Calculations on half-Heusler TaCoSn with r2SCAN meta-GGA yield an E_above_hull of 0.0 meV/atom, a cohesion energy of 5.56 eV per atom, a mass density of 11.48 g/cm^3 and a formation enthalpy with spin-orbit coupling of -0.246 eV per atom.

Calculations on rhombohedral NaScSeS (R3m) with r2SCAN meta-GGA yield an effective mass of conduction electrons within the a–b plane of 0.63 m_0 and an electron m* (∥ c) of 1.1 m_0.

With r2SCAN+rVV10, we obtain for orthorhombic AuF<sub>2</sub> (Cmce) a compression modulus of 52 GPa.

Calculations on monoclinic Sc<sub>6</sub>Sb<sub>5</sub>Se (C2/m) with r2SCAN meta-GGA yield a volume per atom of 25 Å³/atom.

With r2SCAN meta-GGA, we obtain for orthorhombic Sr<sub>2</sub>Pt<sub>5</sub>Ge<sub>4</sub> (Fmmm) a formation enthalpy of -0.7 eV per atom.

With r2SCAN meta-GGA, we obtain for the O<sub>As</sub>–Si<sub>As</sub> center in ZB GaAs (remark: the host may rearrange around O_As–Si_As(-2)) a metastable (1-/2-) double acceptor level above the valence band of 0.87 eV.

Calculations on orthorhombic Mn<sub>3</sub>Ir<sub>5</sub> (Cmmm) with r2SCAN meta-GGA yield a resistivity–mean free path product along the worst axis of 11.7 ×10⁻¹⁶ Ω m² and a spin polarization P of the electric current of 16 %.

With r2SCAN meta-GGA, we obtain for cubic ErGa<sub>3</sub> (Pm-3m) a volume-specific absorption cross-section σ<sub>abs</sub>/V of a small sphere in H₂O (400–700 nm) of 9.2 μm²/μm³ and a volume-specific absorption cross-section σ<sub>abs</sub>/V of a small sphere in H₂O (700–1350 nm) of 3.7 μm²/μm³.